Calculated properties

Q: What does r²SCAN+rVV10 give for Sr2GaBi5 in I4mm?
A: The ε1 at 633 nm is -15 and the ε2 at 633 nm is 21.

Q: What does r2SCAN give for intermetallic Cu2IrIn in P4/mmm?
A: The ε1 at 633 nm is -3.9 and the ε2 at 633 nm is 16.

Q: What does r2SCAN give for Sc5Zn2Ga5 in Immm?
A: The ε1 at 633 nm is 0.19 and the ε2 at 633 nm is 23.

Q: What does r²SCAN+rVV10 give for Bi2Te3-type In2Te3 in R-3m?
A: The ε1 at 633 nm is 9.3 and the ε2 at 633 nm is 12.